Computed values

Crystal  Symmetry  Functional  Remark  Result
Al$_8$Cr$_4$Ce  I4/mmm  r²SCAN  -  elastic constant (C11) 224 GPa; elastic constant (C12) 20.9 GPa; elastic constant (C13) 35.0 GPa; elastic constant (C33) 178 GPa; elastic constant (C44) 86.4 GPa; elastic constant (C66) 71.1 GPa
PdBa$_2$H$_2$S$_{10}$O$_{34}$  P$\bar{1}$  r²SCAN  -  elastic constant (C45) 0.5 GPa; elastic constant (C46) 0.8 GPa; elastic constant (C56) 2.8 GPa
Zn$_2$Pd$_4$Zr$_3$  C2/m  r²SCAN  elastically unstable  elastic constant (C11) 200 GPa; elastic constant (C12) 122 GPa; elastic constant (C13) 106 GPa; elastic constant (C22) 217 GPa; elastic constant (C23) 85.7 GPa; elastic constant (C33) 194 GPa
InZnBa$_4$  P4/mmm  r2SCAN+rVV10  -  elastic constant (C11) 30.1 GPa; elastic constant (C12) 9.8 GPa; elastic constant (C13) 9.6 GPa; elastic constant (C33) 22.0 GPa; elastic constant (C44) 8.0 GPa; elastic constant (C66) 15.3 GPa